- NbVIrPt in Pmmm: r²SCAN distance to the convex hull 35 meV atom⁻¹, cohesive energy (E_coh) 6.61 eV per atom, density of states at the Fermi level 0.58 per eV per atom, Sommerfeld parameter γ from the bare DOS at EF 5.48 mJ/(mol K²), calculated density 14.65 g/cm³, spin-orbit-corrected formation energy per atom -0.628 eV per atom
- Sr6Mg23Cd in Fm-3m: r2SCAN, harmonic, at constant volume harmonic phonon specific heat Cph at 298 K using the r2SCAN functional 714 J/(mol K)
- Hf2Ni2Zn3 in C2/m: PBEsol+DMFT γ 11.172 mJ/(mol K²)
- Ag2Zn5Ga in I4mm: r²SCAN distance to the convex hull 86 meV atom⁻¹, cohesive energy (E_coh) 1.94 eV per atom, density of states at the Fermi level 0.22 per eV per atom, Sommerfeld parameter γ from the bare DOS at EF 4.08 mJ/(mol K²), calculated density 8.31 g/cm³
- zircon ScVO4: r²SCAN lowest zone-centre optic mode frequency (negative when imaginary) 103.4 cm^-1, average linear CTE at 300 K 5.269 ppm/°C, macroscopic Grüneisen parameter at 300 K 1.006, constant-pressure heat capacity (Cp) at 300 K 109.80 J/(mol K), entropy at 298.15 K 107.40 J/(mol K); vs experiment: linear thermal expansion coefficient 12.95 10⁻⁶/K (zircon, along c, 293 to 1473 K, high-temperature XRD)
- ZrSn2 in Fddd: r²SCAN vibrational entropy S_vib at T = 50 K 13.5 J/(mol K), vibrational entropy S_vib at T = 100 K 43.2 J/(mol K), vibrational entropy S_vib at T = 200 K 87.3 J/(mol K), vibrational entropy S_vib at T = 298 K 115.5 J/(mol K), vibrational entropy S_vib at T = 600 K 167.1 J/(mol K), vibrational entropy S_vib at T = 1000 K 204.9 J/(mol K)
- (010)-oriented Ru3CoNi2 surface in Cm, 3.9 Å thick: PBEsol+DMFT γ 63.84 mJ/(mol K²)
- Pu2Rh3Si in R-3m: r²SCAN distance to the convex hull 0.0 meV atom⁻¹, cohesive energy (E_coh) 5.47 eV per atom, density of states at the Fermi level 0.75 per eV per atom, Sommerfeld parameter γ from the bare DOS at EF 10.62 mJ/(mol K²), calculated density 13.28 g/cm³, spin-orbit-corrected formation energy per atom -0.916 eV per atom
- BaAgCrSe3 in P21/m: r²SCAN molar heat capacity at constant volume at 50 K 63.0 J/(mol K), molar heat capacity at constant volume at 100 K 111.6 J/(mol K), molar heat capacity at constant volume at 200 K 138.0 J/(mol K), molar heat capacity at constant volume at 298 K 144.0 J/(mol K), molar heat capacity at constant volume at 600 K 148.2 J/(mol K), molar heat capacity at constant volume at 1000 K 149.4 J/(mol K)
- CaRh4Ge6 in I-42m: r²SCAN distance to the convex hull 22 meV atom⁻¹, cohesive energy (E_coh) 4.86 eV per atom, density of states at the Fermi level 0.17 per eV per atom, Sommerfeld parameter γ from the bare DOS at EF 4.4 mJ/(mol K²), calculated density 7.66 g/cm³
- V4MoAl in P4/mmm: r²SCAN distance to the convex hull 54 meV atom⁻¹, cohesive energy (E_coh) 4.83 eV per atom, density of states at the Fermi level 0.50 per eV per atom, Sommerfeld parameter γ from the bare DOS at EF 7.08 mJ/(mol K²), calculated density 6.34 g/cm³
- AlB2-type VB2 in P6/mmm: PBEsol+DMFT γ 3.513 mJ/(mol K²); vs experiment: Sommerfeld coefficient 4.83 mJ/(mol K²)
- Tl3Sc3PaS8 in R-3m: r2SCAN+rVV10 vibrational entropy S_vib at T = 50 K 96 J/(mol K), vibrational entropy S_vib at T = 100 K 214 J/(mol K), vibrational entropy S_vib at T = 200 K 408 J/(mol K), vibrational entropy S_vib at T = 298 K 542 J/(mol K), vibrational entropy S_vib at T = 600 K 794 J/(mol K), vibrational entropy S_vib at T = 1000 K 982 J/(mol K)
- MgZr2 in R-3m: r²SCAN distance to the convex hull 57 meV atom⁻¹, cohesive energy (E_coh) 4.32 eV per atom, density of states at the Fermi level 0.45 per eV per atom, Sommerfeld parameter γ from the bare DOS at EF 3.21 mJ/(mol K²), calculated density 4.87 g/cm³
- AuZnSn2 in R3m: r²SCAN distance to the convex hull 144 meV atom⁻¹, cohesive energy (E_coh) 2.83 eV per atom, density of states at the Fermi level 0.40 per eV per atom, Sommerfeld parameter γ from the bare DOS at EF 3.80 mJ/(mol K²), calculated density 9.04 g/cm³, spin-orbit-corrected formation energy per atom 0.022 eV per atom
- Pt5In in Cmmm: r²SCAN distance to the convex hull 4 meV atom⁻¹, cohesive energy (E_coh) 5.42 eV per atom, density of states at the Fermi level 0.97 per eV per atom, Sommerfeld parameter γ from the bare DOS at EF 13.68 mJ/(mol K²), calculated density 19 g/cm³, spin-orbit-corrected formation energy per atom -0.259 eV per atom
- Si24.1Al12.4O56.5N7 glass: r2SCAN+rVV10 (remark: a learned potential made the glass) phonon entropy at 300 K 1.62 k_B per atom, zero-point energy 101 meV atom⁻¹
- amorphous Sn69In24Al7 oxide: r2SCAN+rVV10 (remark: a learned potential made the glass) phonon entropy at 300 K 2.38 k_B per atom, zero-point energy 68.5 meV atom⁻¹
- AlAsO4 in P3121: r²SCAN molar heat capacity at constant volume at 50 K 17.4 J/(mol K), molar heat capacity at constant volume at 100 K 41.4 J/(mol K), molar heat capacity at constant volume at 200 K 76.8 J/(mol K), molar heat capacity at constant volume at 298 K 99.6 J/(mol K), molar heat capacity at constant volume at 600 K 130.8 J/(mol K), molar heat capacity at constant volume at 1000 K 142.2 J/(mol K)
- CuCN2 in Cmcm: PBEsol+DMFT γ 3.044 mJ/(mol K²)
- Fe2Se3 in C2/m: r²SCAN distance to the convex hull 97 meV atom⁻¹, cohesive energy (E_coh) 3.67 eV per atom, density of states at the Fermi level 0.21 per eV per atom, Sommerfeld parameter γ from the bare DOS at EF 2.50 mJ/(mol K²), calculated density 5.87 g/cm³
- LiU3O8 in Amm2: r2SCAN+U molar heat capacity at constant volume at 50 K 42 J/(mol K), molar heat capacity at constant volume at 100 K 113 J/(mol K), molar heat capacity at constant volume at 200 K 205 J/(mol K), molar heat capacity at constant volume at 298 K 245 J/(mol K), molar heat capacity at constant volume at 600 K 283 J/(mol K), molar heat capacity at constant volume at 1000 K 293 J/(mol K)
- Mo4Ni2C in Fd-3m: r²SCAN distance to the convex hull 0.0 meV atom⁻¹, cohesive energy (E_coh) 5.73 eV per atom, density of states at the Fermi level 0.66 per eV per atom, Sommerfeld parameter γ from the bare DOS at EF 10.92 mJ/(mol K²), calculated density 9.61 g/cm³
- Ca2Ir2Sn in C2/c: r²SCAN distance to the convex hull 0.0 meV atom⁻¹, cohesive energy (E_coh) 4.99 eV per atom, density of states at the Fermi level 0.18 per eV per atom, Sommerfeld parameter γ from the bare DOS at EF 2.05 mJ/(mol K²), calculated density 8.64 g/cm³, spin-orbit-corrected formation energy per atom -0.634 eV per atom